LiCuIn2S4 [#82] was studied in r2SCAN with spin–orbit coupling, where its spin-splitting energy ΔE (VB) equals 0.00 meV, its spin-splitting parameter α of the valence band equals 0.09 eV Å and its CB spin splitting equals 0.00 meV.

KNaWO2F4 [#129] was studied in r2SCAN with spin–orbit coupling, where its spin-splitting energy ΔE (VB) equals 0.00 meV, its spin-splitting parameter α of the valence band equals 0.00 eV Å, its CB spin splitting equals 0.00 meV and its conduction band spin splitting parameter αc equals 0.00 eV Å.

HgAsP [#160] was studied in r2SCAN with spin–orbit coupling, where its spin-splitting energy ΔE (VB) equals 0.00 meV and its CB spin splitting equals 48 meV.

Within r2SCAN with spin–orbit coupling, K2LaAcO4 [#10] is found to have a spin-splitting energy ΔE (VB) of 0.00 meV, a spin-splitting parameter α of the valence band of 0.00 eV Å, a CB spin splitting of 0.00 meV and a conduction band spin splitting parameter αc of 0.00 eV Å.

MgSb4Se7 [#164] was studied in r2SCAN with spin–orbit coupling, where its spin-splitting energy ΔE (VB) equals 0.00 meV, its spin-splitting parameter α of the valence band equals 0.00 eV Å, its CB spin splitting equals 0.00 meV and its conduction band spin splitting parameter αc equals 0.00 eV Å.

Bi3O4Cl [#15] was studied in r2SCAN with spin–orbit coupling, where its spin-splitting energy ΔE (VB) equals 0.00 meV, its spin-splitting parameter α of the valence band equals 0.00 eV Å, its CB spin splitting equals 0.00 meV and its conduction band spin splitting parameter αc equals 0.00 eV Å.

Within r2SCAN with spin–orbit coupling, double perovskite Ba2MgUO6 is found to have a spin-splitting energy ΔE (VB) of 0.00 meV, a spin-splitting parameter α of the valence band of 0.00 eV Å, a CB spin splitting of 0.00 meV and a conduction band spin splitting parameter αc of 0.00 eV Å.

Within r2SCAN with spin–orbit coupling, Ca10AlTi8NbSi10O50 [P-1] is found to have a spin-splitting energy ΔE (VB) of 0.00 meV, a spin-splitting parameter α of the valence band of 0.00 eV Å, a CB spin splitting of 0.00 meV and a conduction band spin splitting parameter αc of 0.00 eV Å.

Ba3InBi3 [#176] was studied in r2SCAN with spin–orbit coupling, where its spin-splitting energy ΔE (VB) equals 0.00 meV, its spin-splitting parameter α of the valence band equals 0.00 eV Å, its CB spin splitting equals 0.00 meV and its conduction band spin splitting parameter αc equals 0.00 eV Å.

Within r2SCAN with spin–orbit coupling, CsPSeS2 [#71] is found to have a spin-splitting energy ΔE (VB) of 0.00 meV, a spin-splitting parameter α of the valence band of 0.00 eV Å, a CB spin splitting of 0.00 meV and a conduction band spin splitting parameter αc of 0.00 eV Å.

Within r2SCAN with spin–orbit coupling, Ba3In4O9 [R32] is found to have a spin-splitting energy ΔE (VB) of 0.00 meV and a CB spin splitting of 0.00 meV.

Within r2SCAN with spin–orbit coupling, LiAg3Pd3O8 [C2/m] is found to have a spin-splitting energy ΔE (VB) of 0.00 meV, a spin-splitting parameter α of the valence band of 0.00 eV Å, a CB spin splitting of 0.00 meV and a conduction band spin splitting parameter αc of 0.00 eV Å.

Within r2SCAN with spin–orbit coupling, C20H13IO2S [P-1] is found to have a spin-splitting energy ΔE (VB) of 0.00 meV, a spin-splitting parameter α of the valence band of 0.00 eV Å, a CB spin splitting of 0.00 meV and a conduction band spin splitting parameter αc of 0.00 eV Å.

Within r2SCAN with spin–orbit coupling, CaGa6Se10 [#5] is found to have a spin-splitting energy ΔE (VB) of 0.00 meV, a spin-splitting parameter α of the valence band of 0.12 eV Å and a CB spin splitting of 0.00 meV.

Within r2SCAN with spin–orbit coupling, BaLaGaO4 [#19] is found to have a spin-splitting energy ΔE (VB) of 34 meV, a spin-splitting parameter α of the valence band of 0.17 eV Å and a CB spin splitting of 0.00 meV.

Within r2SCAN with spin–orbit coupling, RbBaGaF6 [#163] is found to have a spin-splitting energy ΔE (VB) of 0.00 meV, a spin-splitting parameter α of the valence band of 0.00 eV Å, a CB spin splitting of 0.00 meV and a conduction band spin splitting parameter αc of 0.00 eV Å.